EuAu3(CN)6·3H2O (P63/mcm) | r2SCAN+rVV10 | current spin polarisation P -26 %
PuCe3Rb3S8 (No. 166) | r2SCAN+rVV10 | current spin polarisation P 100 %
FeCeCsSe3 (No. 63) | r2SCAN+rVV10 | current spin polarisation P -100 %
Rb2UPuS4 (P2/m) | r2SCAN+rVV10 | current spin polarisation P 100 %
Mg5EuSb4 (No. 164) | r2SCAN+rVV10 | current spin polarisation P 96 %
NbK2I8 (No. 12) | r2SCAN+rVV10 | current spin polarisation P 8 %
Co3La4O10 (No. 42) | r2SCAN+U | current spin polarisation P 100 %